Calculated properties

Ba3Yb2O5Cl2 (I4/mmm, tetragonal) by r2SCAN+rVV10 => E_form -3.3 eV per atom
LaB6 (Pm-3m, cubic) by r2SCAN+rVV10 (remark: doubtful: it includes the strain energy of another functional's geometry) => E_form -0.6 eV per atom; vs experiment: formation enthalpy = -400.4 kJ/mol (298 K, solution calorimetry in Pt)
Y2NiMnO6 (P21/c) by r2SCAN+U+rVV10 => E_form -2.9 eV per atom
PdTeSe (P213) by DFT-r2SCAN => E_form -0.3 eV per atom
TiSi3O8 (P3_221, trigonal) by DFT-HSE06 => E_form -3.0 eV per atom
TiAgCuAl (P4mm, tetragonal) by SevenNet-0 (machine-learned potential) (remark: doubtful: it relaxed to a cell whose proportions differ from the given one's by over 8%) => E_form -0.2 eV per atom
Mn2OF2 (Pna21) by r2SCAN+U => E_form -2.5 eV per atom
EuIn2 (P6/mmm, hexagonal) by DFT-PBE => E_form -0.5 eV per atom
YRu3Si2 (P6/mmm, hexagonal) by DFT-r2SCAN => E_form -0.7 eV per atom
alpha-ThNi2P2 by DFT-r2SCAN => E_form -1.1 eV per atom
Ir3AgZn2Al2 (P4/mmm, tetragonal), NSP calculation by DFT-r2SCAN => E_form -0.6 eV per atom
Sc2RuOs (Fm-3m) by DFT-r2SCAN => E_form -0.5 eV per atom
Li15AgS8 (F-43m, cubic) by r2SCAN+rVV10 => E_form -1.4 eV per atom
Ta3NiSi4 (Pm, monoclinic) by DFT-PBE => E_form -0.3 eV per atom
Cd2GaTe2Br3 (P3m1, trigonal) by DFT-r2SCAN => E_form -0.7 eV per atom
Sr2FeIrO6 (C2/m) by DFT-r2SCAN => E_form -2.0 eV per atom
LuYMg2Hg4 (P4/mmm) by DFT-r2SCAN => E_form -0.5 eV per atom
ScGaO3 (C2/m, monoclinic) by MACE-MPA-0 (machine-learned potential) => E_form -2.9 eV per atom
Na3HSe (Pm-3m) by DFT-r2SCAN => E_form -0.9 eV per atom
NSe2Br3 (P2_1/m, monoclinic) by r2SCAN+D4 => E_form 0.2 eV per atom
ordered SnHf0.5Zr0.5O3 (P4mm, tetragonal) by SevenNet-0 (machine-learned potential) => E_form -2.5 eV per atom
ordered CsSn0.5Ge0.5Bi (P3m1, trigonal) by DFT-PBE => E_form -0.2 eV per atom
CaCdO2 (I4_1/amd, tetragonal) by DFT-HSE06 => E_form -2.0 eV per atom
W2Re2Al11 (P-1, triclinic) by DFT-r2SCAN => E_form -0.2 eV per atom
Mg2PdSi2 (I4_1/amd, tetragonal) by DFT-PBEsol => E_form -0.3 eV per atom
A15 Mo3Ge by DFT-PBE (remark: doubtful: it includes the strain energy of another functional's geometry) => E_form -0.1 eV per atom; vs experiment: formation enthalpy = -21 kJ/mol
PdAu3Zn4 (Im-3m, cubic) by DFT-r2SCAN => E_form -0.3 eV per atom
CsRbMn2H6 (Fm-3m) by r2SCAN+rVV10 => E_form -0.1 eV per atom
Hg2UO4 (P2/m) by r2SCAN+rVV10 => E_form -2.0 eV per atom
Li3YBi2Se2S4 (C2/m) by r2SCAN+D4 => E_form -1.3 eV per atom
LuRh4Zn3 (Cmmm, orthorhombic) by DFT-r2SCAN => E_form -0.6 eV per atom
CoPtSi2 (Pmc21) by DFT-PBEsol => E_form -0.7 eV per atom